Simulation summary

| Formula | Symmetry | Method | Remark | Result |
|---|---|---|---|---|
| orthorhombic SiGe | Pmma | rSCAN | - | cell volume V 85.68 Å³; number of formula units Z 2; volume per atom 21.42 Å³ |
| tetragonal MgIr$_{2}$CoC | P4/mmm | DFT (r2SCAN) | doubtful | unit-cell volume 63.82 Å³; number of atoms in the cell 5; volume per atom 12.76 Å³ |
| MgZrCu4 | F-43m | DFT (r2SCAN) | - | cell volume (Z = 4) 343.7 Å³; volume per atom 14.32 Å³ |
| t-tellurium | - | SCAN | - | unit cell volume 101.0 Å³; number of atoms in the cell 3 |
| ScB7N8 | P-6m2 | PBE+D3(BJ) | - | unit-cell volume (16 atoms) 158.0 Å³ |
| monoclinic nickel metavanadate | C2/m | r2SCAN+U+rVV10 | - | unit-cell volume 191.9 Å³; number of atoms in the cell 18; volume per atom 10.66 Å³ |
| orthorhombic CdInBr$_{3}$ | Pnma | r2SCAN+rVV10 | - | cell volume V 590.0 Å³; number of atoms in the cell 20 |
| cubic Mn$_{2}$FeGe | F-43m | DFT (PBEsol) | doubtful | unit-cell volume 179.0 Å³; number of formula units Z 4 |
| orthorhombic CaLaOCl$_{3}$ | Cmmm | r2SCAN+rVV10 | - | conventional cell volume (24 atoms) 552.7 Å³ |
| monoclinic BaSrCu$_{4}$O$_{6}$ | C2/m | DFT (PBEsol) | - | volume of the conventional unit cell 332.5 Å³; number of formula units Z 2; volume per atom 13.85 Å³ |
| triclinic BaB$_{2}$ZrS$_{3}$O$_{3}$ | P1 | DFT (r2SCAN) | - | unit cell volume 178.5 Å³; number of atoms in the cell 10 |
| monoclinic InGa$_{4}$As$_{3}$NSb | Cm | DFT (r2SCAN) | - | cell volume 442.2 Å³; number of atoms in the cell 20 |
| Pb2LaTaO6 | Amm2 | DFT (PBE) | - | cell volume 371.5 Å³; number of formula units Z 2; volume per atom 18.57 Å³ |
| TaNi6Ga | P4/mmm | DFT (PBEsol) | - | cell volume V 91.44 Å³; number of atoms in the cell 8; volume per atom 11.43 Å³ |
| monoclinic Na$_{2}$UTcO$_{6}$ | P2$_{1}$/c | DFT (r2SCAN) | - | cell volume V 249.2 Å³; number of atoms in the cell 20; volume per atom 12.46 Å³ |
| In3VNi2Se6 | P-62m | DFT (PBEsol) | - | unit cell volume (12 atoms) 253.9 Å³ |